Calculated properties

1. Sc4Zn3Al (R-3m): r2SCAN meta-GGA electric field gradient V$_{zz}$ at Al -0.17 ×10²¹ V/m², aluminum electric field gradient (EFG) asymmetry parameter 0.00, Al quadrupolar coupling constant C$_{Q}$ (absolute value) 0.603 MHz, frequency of the uppermost Al NQR line 0.181 MHz
2. NiTi4S8 (R-3m): r2SCAN meta-GGA electric field gradient V$_{zz}$ at Ni -3.01 ×10²¹ V/m², nickel electric field gradient (EFG) asymmetry parameter 0.00, Ni quadrupolar coupling constant C$_{Q}$ (absolute value) 11.8 MHz, frequency of the uppermost Ni NQR line 5.90 MHz
3. Ag3AuTeSe (R3), +1.6% biaxial strain in the (0001) plane, other dimensions held: PET-MAD-S 1.6 (machine-learned potential) min. optical phonon freq. at Γ (imag. as negative) 41.83 1/cm
4. Mn$_{2}$PuSe$_{4}$ (Cmcm, orthorhombic): r2SCAN meta-GGA volume per atom 22.4 A^3/atom
5. Cd$_{2}$Si$_{2}$AsP$_{3}$ (11-1) surface (C2, monoclinic), P-terminated, with Cd beneath, from the bulk band edges: HSE06 hybrid DFT E$_{vac}$ − E$_{VBM}$ 5.62 eV
6. PrNi12B6 (Cmc21): r2SCAN meta-GGA Pr 5d orbital occupancy per atom 2.1, Pr 5d-band center vs. E$_{F}$ (occupied states) -3.05 eV, Ni 3d orbital occupancy per atom 8.8, Ni 3d-band center vs. E$_{F}$ (occupied states) -2.41 eV, B 2p orbital occupancy per atom 2.7, B 2p-band center vs. E$_{F}$ (occupied states) -4.54 eV
7. Sn$_{2}$SiS$_{6}$ (C2/c, monoclinic): r²SCAN+rVV10 net magnetic moment μ 0.00 μB per atom
8. YAgSe$_{2}$ (P3m1, trigonal): PET-OMAD-S (machine-learned potential) formation enthalpy -1.20 eV/atom